- As₂Ba₂Be in Ibam: HSE06 calculated energy band gap 1.06 eV